DFT results

ZnPdNiIn (F-43m) was studied in HSEsol, where its calculated E_gap equals 0.0 eV.

Within r2SCAN+rVV10, amorphous Zn64Sn31In5 oxide (remark: a learned potential made the glass) is found to have a glass-limit thermal conductivity at 300 K from Cahill's formula of 0.97 W/(m K), a Cahill-Pohl minimum thermal conductivity at high temperature of 1.1 W/(m K), a P-wave velocity V_P of 5.30 km/s and a transverse sound velocity v_t of 2.62 km/s.